First-principles data

We ran r²SCAN+rVV10 on C10H11ClO3 [Cc] and found that its mean atomic volume is 9 Å³ per atom.
We ran rev-vdW-DF2 on BaSr2Mg [Fm-3m] and found that its mean atomic volume is 45 Å³ per atom.